DFT results

When KLiPo (P4/nmm, no. 129) is calculated with hybrid DFT (HSE06), the theoretical minimum vertical gap between the valence and conduction bands is 2.32 eV.